Calculated properties

With r2SCAN meta-GGA, we obtain for Co2LaAs2(101) in I4/mmm, tetragonal (terminated by half a plane of La over Co) an average surface stress (fxx + fyy)/2 (positive in tension) of 0.1 N/m.
Calculations on LaBaBS4(110) in P2_1/m, monoclinic (terminated by B over half a plane of S and S) with r2SCAN meta-GGA yield an average surface stress (fxx + fyy)/2 (positive in tension) of 0.6 N/m.
With r2SCAN+rVV10, we obtain for the (010) surface of Cs2HgI4 in P21/m (ending in I over Cs2HgI2) an average surface stress (fxx + fyy)/2 (positive in tension) of -0.1 N/m.
With r2SCAN meta-GGA, we obtain for the (100) surface of CrO(SeO4) in P-1 (ending in half a plane of O over Se, O, half a plane of O and O) an average surface stress (fxx + fyy)/2 (positive in tension) of 1.4 N/m.
With r2SCAN meta-GGA, we obtain for In2F3(110) in C2/m, monoclinic (terminated by F over In) an average surface stress (fxx + fyy)/2 (positive in tension) of 0.3 N/m.
Calculations on Cu2BaSb2(001) in I4/mmm, tetragonal (terminated by half a plane of Ba over Sb) with r2SCAN meta-GGA yield an average surface stress (fxx + fyy)/2 (positive in tension) of 0.7 N/m.
With r2SCAN+rVV10, we obtain for the (001) surface of Sc4Te5Se in C2/m (ending in half a plane of Te over Te and Sc) an average surface stress (fxx + fyy)/2 (positive in tension) of -0.1 N/m.
With r2SCAN+rVV10, we obtain for AuPS4(110) in P-1, triclinic (terminated by S over S and S) an average surface stress (fxx + fyy)/2 (positive in tension) of 0.0 N/m.
Calculations on Zn2SrP2(0001) in P-3m1, trigonal (terminated by Zn over P) with r2SCAN meta-GGA yield an average surface stress (fxx + fyy)/2 (positive in tension) of 0.9 N/m.
Calculations on the (011) surface of Fe2Al3Si3 in P21/c (ending in Si over Si and Fe3Al4Si) with r2SCAN meta-GGA yield an average surface stress (fxx + fyy)/2 (positive in tension) of 0.7 N/m.
Calculations on GaCu2F6(001) in Pnnm, orthorhombic (terminated by Cu over 2 F) with r2SCAN meta-GGA yield an average surface stress (fxx + fyy)/2 (positive in tension) of 0.8 N/m.
Calculations on Bi3SbSe3(10-1) in P2_1/m, monoclinic (terminated by Bi over Sb) with r2SCAN+rVV10 yield an average surface stress (fxx + fyy)/2 (positive in tension) of 0.4 N/m.
With r2SCAN meta-GGA, we obtain for In3Rh4Sc(001) in I4/mmm, tetragonal (terminated by half a plane of In over 2 Rh) an average surface stress (fxx + fyy)/2 (positive in tension) of 2.6 N/m.
With r2SCAN meta-GGA, we obtain for Cs3B12H12Cl(01-12) in R-3m, rhombohedral (terminated by half a plane of Cs2H4 over H) an average surface stress (fxx + fyy)/2 (positive in tension) of 0.0 N/m.
Calculations on the (100) surface of ScPdSi in Pnma (ending in Sc over Pd) with r2SCAN meta-GGA yield an average surface stress (fxx + fyy)/2 (positive in tension) of 0.2 N/m.
With r2SCAN meta-GGA, we obtain for cuprite-type argentous oxide(221) (terminated by half a plane of Ag over O) an average surface stress (fxx + fyy)/2 (positive in tension) of 0.8 N/m.
With r2SCAN meta-GGA, we obtain for IrTiP(001) in Pnma, orthorhombic (terminated by Ir over P) an average surface stress (fxx + fyy)/2 (positive in tension) of 3.0 N/m.
With r2SCAN meta-GGA, we obtain for a (111) slab of TiSi (titanium monosilicide) in Cmcm, orthorhombic (terminated by Si over Ti) an average surface stress (fxx + fyy)/2 (positive in tension) of 2.0 N/m.
Calculations on the (001) surface of Ba2CrO5 in C2/m (ending in O over CrO) with r2SCAN meta-GGA yield an average surface stress (fxx + fyy)/2 (positive in tension) of 0.4 N/m.
With r2SCAN+rVV10, we obtain for a (100) slab of SmTe2 (samarium ditelluride) in P4/nmm, tetragonal (terminated by SmTe2 over SmTe2) an average surface stress (fxx + fyy)/2 (positive in tension) of 0.8 N/m.
With r2SCAN meta-GGA, we obtain for Al5O8(10-10) in P6_3mc, hexagonal (terminated by half a plane of O over O) an average surface stress (fxx + fyy)/2 (positive in tension) of 1.3 N/m.
With r2SCAN meta-GGA, we obtain for PtSbSe(100) in P2_13, cubic (terminated by SbSe over 2 Pt) an average surface stress (fxx + fyy)/2 (positive in tension) of 2.8 N/m.
With r2SCAN meta-GGA, we obtain for Ti8GaN4(001) in I4/m, tetragonal (terminated by Ti8GaN4 over Ti8GaN4) an average surface stress (fxx + fyy)/2 (positive in tension) of 0.6 N/m.
With r2SCAN meta-GGA, we obtain for paramontroseite vanadium(IV) oxide(100) (terminated by O over V) an average surface stress (fxx + fyy)/2 (positive in tension) of 0.5 N/m.